First-principles data

r²SCAN predicts that hexagonal Ni7CoIn4 [P-6m2] (remark: another spin order may be lower) has a magnetic moment per formula unit of 1.93 μB. r²SCAN gives BaGa2O4 [P21/c] a total magnetic moment per formula unit of 0.00 μB. r²SCAN+U predicts that Rb3LiPu2O9 [P-3m1] has a magnetic moment of 0.00 μB/formula unit. PBEsol gives hexagonal RbVCl3 [P63/mmc] (remark: not the ground state) a magnetic moment of 2.40 μB per formula unit. r²SCAN gives HgGa4As4S [R3m] a magnetic moment of 0.00 μB/formula unit. r²SCAN gives pyrite-type ZnSe2 [Pa-3] a net moment of 0.00 μB/formula unit. r²SCAN gives KNa2In2As3 [P-4m2] a magnetic moment per formula unit of 0.00 μB. LDA gives VSe2 [P-3m1] (remark: not the ground state) a magnetic moment per formula unit of 0.00 μB.